HgF2 in Fm-3m was studied in PBEsol, where its unit cell volume (12 atoms) equals 170.0 Å³.

Within r2SCAN, ScNi5 in P6/mmm is found to have a unit cell volume (Z = 1) of 75.05 Å³.

Within r2SCAN, LiRuF6 in #148 (remark: doubtful) is found to have a unit cell volume (hexagonal axes, 24 atoms) of 295.5 Å³ and a volume per atom of 12.31 Å³.

Mg4Fe7In(SO4)8F8 in #2 was studied in r2SCAN+U, where its unit cell volume (Z = 1) equals 743.4 Å³.

Within PET-OMat-S+D3(BJ) (machine-learned potential), ScNbSi2 in #31 is found to have a unit cell volume of 128.1 Å³ and a number of formula units Z of 2.

Within PBEsol, delta-WN in P-6m2 is found to have a unit cell volume (Z = 1) of 20.13 Å³ and a volume per atom of 10.06 Å³.

LiBiO3 in R-3c was studied in revTPSS, where its unit cell volume (hexagonal axes, Z = 6) equals 364.8 Å³ and its volume per atom equals 12.16 Å³.

Within r2SCAN, chalcopyrite AgInSe2 is found to have a unit cell volume of 449.4 Å³, a number of atoms in the cell of 16 and a volume per atom of 28.09 Å³.

Within r2SCAN, Ag2RuF6 in #136 is found to have a unit cell volume of 280.6 Å³ and a number of formula units Z of 2.

Within r2SCAN, Mg2VSbO6 in #146 is found to have a unit cell volume (hexagonal axes) of 316.2 Å³ and a number of atoms in the cell of 30.

Within PBEsol, CaCu5-type SrCu5 is found to have a unit cell volume (6 atoms) of 91.90 Å³.

SrSn3Te3Se in #38 was studied in MS-PBEl, where its unit cell volume equals 521.8 Å³, its number of formula units Z equals 2 and its volume per atom equals 32.61 Å³.